Computed values

compound; space group; functional; remark; result
t-Se; -; PBEsol; doubtful: it relaxed to a cell whose proportions differ from the given one's by over 8%; "volume of the conventional unit cell 72.18 Å³; number of atoms in the cell 3"
La2TiRh4Sb3; P-4m2; r2SCAN; -; volume of the conventional unit cell (Z = 1) 211.2 Å³
ScSbSe2; P21/m; r²SCAN+rVV10; -; volume of the conventional unit cell (Z = 4) 441.6 Å³
Sn5Zn2O7; C2/m, No. 12; PBEsol; -; "volume of the conventional unit cell 450.2 Å³; number of formula units Z 2; volume per atom 16.08 Å³"
high quartz (SiO2); -; non-SCC DFTB (tight binding); -; "volume of the conventional unit cell 117.2 Å³; number of formula units Z 3"
zircon-type TbPO4; -; r²SCAN+D4; -; volume of the conventional unit cell (Z = 4) 287.8 Å³
Al3B3N3SbP2; P31m; PBEsol; -; "volume of the conventional unit cell 147.7 Å³; number of formula units Z 1"
Sc3InGa2Al2O12; R3, No. 146; PBE; -; "volume of the conventional unit cell (hexagonal axes) 640.4 Å³; number of formula units Z 3; volume per atom 10.67 Å³"
Li5Bi; R32; SevenNet-l3i5 (machine-learned potential); -; "volume of the conventional unit cell (hexagonal axes) 366.0 Å³; number of formula units Z 3"
SnPb3SSe2Te; Pmm2; r2SCAN; -; volume of the conventional unit cell (Z = 1) 239.2 Å³
Ti4MoNi3; P4/mmm, No. 123; r2SCAN; -; "volume of the conventional unit cell 111.9 Å³; number of atoms in the cell 8"
InGa3P2Sb2; P3m1, No. 156; HSE06; -; "volume of the conventional unit cell 207.3 Å³; number of formula units Z 1"
HfNiGa; P-62m, No. 189; r2SCAN; -; "volume of the conventional unit cell 136.4 Å³; number of atoms in the cell 9; volume per atom 15.16 Å³"
MoNi3As3; Pbcm, No. 57; r²SCAN+rVV10; -; volume of the conventional unit cell (Z = 4) 400.4 Å³
LiTc; P-6m2; r2SCAN; -; volume of the conventional unit cell (2 atoms) 28.14 Å³
NbSi7C8; P3m1, No. 156; LDA; -; "volume of the conventional unit cell 170.4 Å³; number of atoms in the cell 16"